Calculated properties

We ran PBEsol on Au3Cd (P63/mmc, hexagonal) and found that its volume of the conventional unit cell is 139.8 Å³ and its number of atoms in the cell is 8. When SnGe (P63/mmc, hexagonal) is calculated with r2SCAN, the volume of the conventional unit cell is 230.1 Å³, the number of formula units Z is 4 and the volume per atom is 28.77 Å³. When ScAlO3 perovskite (Pnma, orthorhombic) is calculated with r²SCANh, the volume of the conventional unit cell is 184.4 Å³, the number of formula units Z is 4 and the volume per atom is 9.220 Å³. When In3GeO6 (Cmc21) is calculated with r2SCAN, the volume of the conventional unit cell (Z = 4) is 517.6 Å³ and the volume per atom is 12.94 Å³. When MgIn2S2Se2 (C2, monoclinic) is calculated with PBEsol, the volume of the conventional unit cell is 368.4 Å³ and the number of atoms in the cell is 14. We ran PBEsol on Pt3Al4 (C2/m, monoclinic) and found that its volume of the conventional unit cell (Z = 2) is 238.3 Å³. When CaInN (P4/nmm, tetragonal) is calculated with PBEsol, the volume of the conventional unit cell (6 atoms) is 107.1 Å³ and the volume per atom is 17.85 Å³. We ran SevenNet-0+D3(BJ) (machine-learned potential) on Sr2HfSnO6 (I4/m, tetragonal) and found that its volume of the conventional unit cell is 271.6 Å³ and its number of atoms in the cell is 20. We ran PBE+D3(BJ)-ATM on rutile WO2 (P42/mnm, tetragonal) and found that its volume of the conventional unit cell (6 atoms) is 66.77 Å³. We ran r2SCAN on Ag2CuAsO4 (P1, triclinic) and found that its volume of the conventional unit cell (8 atoms) is 107.8 Å³. We ran MACE-MPA-0 (machine-learned potential) on InGaBi2 (Pmm2, orthorhombic) and found that its volume of the conventional unit cell (4 atoms) is 142.8 Å³. When Ni3Ga2Sn2 (Cm, monoclinic) is calculated with PBE, the volume of the conventional unit cell is 231.4 Å³ and the number of atoms in the cell is 14. When ZrNi2Al5 (I4/mmm, tetragonal) is calculated with EAM (force field) (remark: doubtful: it relaxed to a cell whose proportions differ from the given one's by over 8%), the volume of the conventional unit cell (Z = 2) is 255.3 Å³. We ran PBE on Eu7Mn2S10 (R-3m, rhombohedral) and found that its volume of the conventional unit cell (hexagonal axes) is 1446 Å³ and its number of atoms in the cell is 57. We ran r2SCAN on Bi7Ga16ReS32 (I4, tetragonal) and found that its volume of the conventional unit cell is 2747 Å³, its number of formula units Z is 2 and its volume per atom is 24.53 Å³. When LiMgZr (P4/nmm, tetragonal) is calculated with r2SCAN, the volume of the conventional unit cell (6 atoms) is 130.7 Å³.